Simulation summary

Within r2SCAN+rVV10, cubic Li2CdSb (Fm-3m) is found to have a density of 5.41 g/cc, an energy relative to competing phases of 107 meV per atom, a cohesive energy of the solid of 2.27 eV per atom and a density of states at the Fermi energy of 0.23 per eV per atom. Within r²SCAN, hexagonal Ba5Al5Si (P-6m2) (remark: metallic, and in good metals electrons carry most of the heat) is found to have a Pugh's ductility index (B/G) of 1.75, a vl of 3.76 km/s, a sound velocity vT (shear mode) of 2.14 km/s, an average speed of sound of 2.38 km/s, a Debye temp. of 225 K and a lower limit of lattice thermal conductivity of 0.45 W/mK. a Cr contact on F-terminated diamond(100) was studied in r²SCAN, where its interface energy equals -0.57 J/m2. Within r²SCAN, the (101) surface of tetragonal Fe2CoB2 (P4/mbm) (film thickness 6.3 Å) (remark: doubtful) is found to have an E_vac − EF of 4.39 eV. Within HSE06 + spin-orbit coupling, holes in AgNb3O8 (Ibam) is found to have a Seebeck coefficient at 900 K and a carrier concentration of 1e+18 cm⁻³ of 820 μV/K, a Seebeck coefficient at 900 K and a carrier concentration of 1e+19 cm⁻³ of 622 μV/K, a Seebeck coefficient at 900 K and a carrier concentration of 1e+20 cm⁻³ of 423 μV/K and a Seebeck coefficient at 900 K and a carrier concentration of 1e+21 cm⁻³ of 223 μV/K. LaHTeS (Pm) was studied in r²SCAN, where its effective mass of electrons equals 1.68 m_e. half-Heusler TaRuSb(110) with a hexagonal Pt2B(0001) overlayer was studied in r2SCAN+rVV10, where its minimum distance across the interface d_min equals 2.65 Å and its interface dipole equals 1.32 eV. The (201) surface of olivine-type LiCdAsO4 was studied in r2SCAN+rVV10 (remark: about 0.5 eV less on a face of like energy), where its VBM depth below vacuum (semi-local functional) equals 7.02 eV and its surface electron affinity Eea calculated with a semilocal XC functional equals 3.94 eV.